Calculated properties

ZrTaN$_{2}$ (P$\bar{3}$m1, No. 164) by DFT (PBEsol) -> volume of the conventional unit cell 45.55 Å³, number of formula units Z 1
Sr$_{2}$(O$_{2}$)F$_{2}$ (C2/m, No. 12) by r2SCAN meta-GGA -> volume of the conventional unit cell 197.6 Å³, number of atoms in the cell 12
Zn$_{2}$SnSiP$_{4}$ (I$\bar{4}$, No. 82) by PBEsol+D3(BJ) -> volume of the conventional unit cell 318.8 Å³, number of formula units Z 2, volume per atom 19.93 Å³
Rb2Ac2PaS6 (C2/m) by r²SCAN+rVV10 -> volume of the conventional unit cell (22 atoms) 743.4 Å³
W$_{2}$MoSiC$_{4}$ (P3m1, No. 156) by PET-OMat-S (machine-learned potential) -> volume of the conventional unit cell 98.13 Å³, number of atoms in the cell 8, volume per atom 12.27 Å³
SrAu$_{2}$Zn$_{2}$ (I4/mmm, No. 139) by r2SCAN meta-GGA -> volume of the conventional unit cell (Z = 2) 213.4 Å³, volume per atom 21.34 Å³
Zr$_{3}$GeO$_{8}$ (Immm, No. 71) by DFT (PBE) -> volume of the conventional unit cell (24 atoms) 294.3 Å³, volume per atom 12.26 Å³
CsCrN$_{2}$ (Fd$\bar{3}$m, No. 227) by r2SCAN meta-GGA -> volume of the conventional unit cell (Z = 8) 550.4 Å³
SnGe5Si (I-4) by r2SCAN meta-GGA -> volume of the conventional unit cell (Z = 16) 2678 Å³
Al$_{4}$BiAsSb$_{2}$ (R3m, No. 160) by r2SCAN meta-GGA -> volume of the conventional unit cell (hexagonal axes, Z = 3) 681.6 Å³, volume per atom 28.40 Å³
Fe6CoNi5 (P4/mmm) by MEAM (force field) -> volume of the conventional unit cell (Z = 1) 138.0 Å³
otavite (CdCO$_{3}$) (R$\bar{3}$c, No. 167) by HSE06+D3 -> volume of the conventional unit cell (hexagonal axes, 30 atoms) 342.0 Å³